First-principles data

DFT (r2SCAN) gives orthorhombic Ga7Pd2Sc3 (Cmmm) an interband ε2 (0.5 eV) of 48, an interband ε2 (0.75 eV) of 47, an interband ε2 (1 eV) of 38, an interband ε2 (1.25 eV) of 33, an interband ε2 (1.5 eV) of 31 and an interband ε2 (2 eV) of 21.
DFT (r2SCAN) gives orthorhombic Al7Au2Y3 (Cmmm) a plasma frequency of 4.01 eV, a rms Fermi velocity of 5.25 ×10⁵ m/s, a resistivity times mean free path of 17.7 ×10⁻¹⁶ Ω m², a lowest plasma frequency of 2.33 eV, a highest plasma frequency of 4.73 eV and a resistivity times mean free path along best axis of 13.0 ×10⁻¹⁶ Ω m².
DFT (r2SCAN) gives the (100) surface of EuF2 (Fm-3m) (ending in half a plane of Eu over 2 F) an outer atoms move out from slab middle (Eu) of -0.28 Å.
r2SCAN+rVV10 gives triclinic ordered GeSe0.875S0.125 (P-1) a nearest neighbours (Ge–S) of 2.43 Å and a nearest neighbours (Ge–Se) of 2.55 Å.
DFT (r2SCAN) predicts that cubic Co3Nb3C (Fd-3m) has a density of 8.44 g/cm³.
DFT (r2SCAN) gives the (001) surface of triclinic VZn2BiO6 (P-1) (outermost layer O (out of VO2), subsurface VO (out of VO2) and O) a surface energy of 0.54 J/m2.
B3LYP predicts that Ta2AlC MAX phase (P63/mmc) has a formation energy of -0.59 eV/atom.
PET-OMat-S (machine-learned potential) gives rhombohedral FeMn3Hf2 (R-3m) (remark: without LO-TO splitting) a highest zone-center phonon of 317 cm-1.
r2SCAN+U gives rhombohedral SrNi2As2O8 (R-3) a shear modulus of 45.6 GPa, a Young's modulus of 113 GPa, a Poisson ratio of 0.24, a density of 5.11 g/cm³, a hydrostatic bulk modulus of 60.0 GPa and a universal anisotropy index of 1.2.
DFT (r2SCAN) gives Ag2BiPuSe4 (P2/m) a sizes of spin moments (with spin-orbit coupling, Pu) of 4.65 μB.
r2SCAN+U+rVV10 predicts that NaFe2(SO3)2(OH)·H2O (P-1) has an elastic constant (C11) of 122 GPa, an elastic constant (C12) of 38.8 GPa, an elastic constant (C13) of 35.8 GPa, an elastic constant (C22) of 65.6 GPa, an elastic constant (C23) of 38.3 GPa and an elastic constant (C33) of 79.1 GPa.
DFT (r2SCAN) predicts that monoclinic Pd6ScSb2 (C2/m) has a volume of 16.8 Å³/atom.
r2SCAN+rVV10 with HSE06 band edges predicts that a v(Ba) center in orthorhombic In2BaSe4 (Fddd) (crystallographic site 8b, atomic coordinates (0.12, 0.12, 0.62)) has a transition level above valence band (+2/0) of 0.66 eV, a transition level below conduction band (+2/0) of 2.01 eV, a transition level above valence band (-1/-2) of 0.96 eV and a transition level below conduction band (-1/-2) of 1.71 eV.
hybrid DFT (HSE06) predicts that a Sb(Ge) center in tetragonal ordered TaVGe0.5Si0.5 (P4mm) (1 in every 4 substituted) has a density of states within about 0.4 eV of the Fermi level of 0.446 states/eV per atom.
r2SCAN+rVV10 with HSE06 band edges predicts that a Cl(S) center in orthorhombic strontium trisulfide (SrS3) (Aea2) (Wyckoff position 8b at (0.14, 0.17, 0.64), most favourable chemical potential limit for the defect) (remark: further charges may be stable) has a formation energy with Fermi level in mid gap of 0.02 eV.
DFT (r2SCAN) predicts that monoclinic TiKRbO3 (P21/m) has an energy above hull of 0.0 meV/atom, a cohesive energy of 5.11 eV/atom and a density of 3.67 g/cm³.